DFT results

Q: What does Boltzmann equation in r2SCAN+rVV10 give for MnGa2Se4 [I-4]?
A: The ratio of coherence conductivity κc to total lattice thermal conductivity κL at 300 K (BTE with the r2SCAN functional) is 1.00 % and the average relative linewidth ⟨Γ/ω⟩ at 300 K from the r2SCAN phonon Boltzmann equation is 0.87 %.

Q: What does Boltzmann equation in r2SCAN+rVV10 give for Sr3Ga2As4 [#15]?
A: The ratio of coherence conductivity κc to total lattice thermal conductivity κL at 300 K (BTE with the r2SCAN functional) is 10.76 %, the ratio of κL in the most conductive direction to that in the least conductive at 300 K (Boltzmann transport, r²SCAN) is 1.42, the smallest principal value of the lattice thermal conductivity tensor at 300 K from the Boltzmann transport equation with r²SCAN is 1.41 W/m·K, the average relative linewidth ⟨Γ/ω⟩ at 300 K from the r2SCAN phonon Boltzmann equation is 1.71 % and the r2SCAN BTE lattice thermal conductivity at 300 K, averaged over x, y and z is 1.80 W/m·K.

Q: What does Boltzmann equation in r2SCAN+rVV10 give for WTe3O12 [#2]?
A: The ratio of coherence conductivity κc to total lattice thermal conductivity κL at 300 K (BTE with the r2SCAN functional) is 1.00 %, the ratio of κL in the most conductive direction to that in the least conductive at 300 K (Boltzmann transport, r²SCAN) is 1.35, the smallest principal value of the lattice thermal conductivity tensor at 300 K from the Boltzmann transport equation with r²SCAN is 30.75 W/m·K, the average relative linewidth ⟨Γ/ω⟩ at 300 K from the r2SCAN phonon Boltzmann equation is 0.90 % and the average lattice thermal conductivity at 300 K (r2SCAN+rVV10) is 35.27 W/m·K.

Q: What does Boltzmann equation in r2SCAN+rVV10 give for potassium pentavanadate [#157]?
A: The ratio of coherence conductivity κc to total lattice thermal conductivity κL at 300 K (BTE with the r2SCAN functional) is 53.72 %, the ratio of κL in the most conductive direction to that in the least conductive at 300 K (Boltzmann transport, r²SCAN) is 2.35, the smallest principal value of the lattice thermal conductivity tensor at 300 K from the Boltzmann transport equation with r²SCAN is 0.62 W/m·K, the average relative linewidth ⟨Γ/ω⟩ at 300 K from the r2SCAN phonon Boltzmann equation is 7.12 % and the average lattice thermal conductivity at 300 K (r2SCAN+rVV10) is 1.18 W/m·K.